{"compound": "Zn2SnSiN4", "space_group": "Pmn21, No. 31", "method": "r2SCAN", "magnetization M [μB/atom]": 0.00}
{"compound": "BaLaAlTiO6", "space_group": "R3, No. 146", "method": "r2SCAN", "magnetization M [μB/atom]": 0.00}